r2SCAN predicts that Ba1 Co4 Ho1 O7 (space group Cmc21) has a θ_CW without 4f moments of -385 K.
r2SCAN+U predicts that B4 Cu1 O10 Tm2 (space group P21/c) has a θ_CW without 4f moments of 0.82 K.